Calculated properties

SevenNet-l3i5 (machine-learned potential) run on intermetallic PdCu5Sn2 (Pmm2, No. 25) finished: unit-cell volume (Z = 1) = 118.3 Å³
r2SCAN+rVV10 run on cesium scandium hafnium telluride (CsSc16Hf6Te36) (R3, No. 146) finished: unit-cell volume (hexagonal axes) = 5439 Å³, number of atoms in the cell = 177
r2SCAN+SOC run on InAuAt4 (I-4, No. 82) finished: unit-cell volume = 539.1 Å³, number of atoms in the cell = 12, volume per atom = 44.92 Å³
PET-OMat-S (machine-learned potential) run on zirconium indium germanide (Zr5In2Ge) (I4/mmm, No. 139) finished: unit-cell volume = 341.8 Å³, number of atoms in the cell = 16
optPBE-vdW run on titanium aluminum nitride (TiAlN2) (R-3m, No. 166) finished: unit-cell volume (hexagonal axes, Z = 3) = 109.5 Å³
PBEsol run on Ca2Mg3InZn8 (P-4m2) finished: unit-cell volume (Z = 1) = 260.2 Å³, volume per atom = 18.59 Å³
LAK run on potassium sodium lithium phosphide (KNaLiP) (P21/m, No. 11) finished: unit-cell volume (8 atoms) = 192.3 Å³
r2SCAN+rVV10 run on lithium calcium yttrium bromide (LiCaYBr6) (P-31c, No. 163) finished: unit-cell volume = 530.8 Å³, number of formula units Z = 2
PBEsol run on intermetallic IrCo2Al (P4/mmm, No. 123) finished: unit-cell volume (4 atoms) = 47.22 Å³
PET-OMAD-S (machine-learned potential) run on fluorite CaF2 finished: unit-cell volume = 159.1 Å³, number of formula units Z = 4, volume per atom = 13.26 Å³
r2SCAN+U+rVV10 run on potassium thallium copper bromide (KTlCuBr4) (P-1, No. 2) finished: unit-cell volume (14 atoms) = 428.4 Å³
r2SCAN run on ZrGe3O8 (Immm, No. 71) finished: unit-cell volume (Z = 2) = 247.0 Å³, volume per atom = 10.29 Å³